First-principles data

formula; space group; theory; remark; result
PdGeTe; F-43m; HISS+SOC; -; "unit cell volume 262.6 Å³; number of atoms in the cell 12"
zinc manganese telluride ZnMn3Te4; R3m; r2SCAN; not the ground state; "unit cell volume (hexagonal axes) 753.8 Å³; number of formula units Z 3"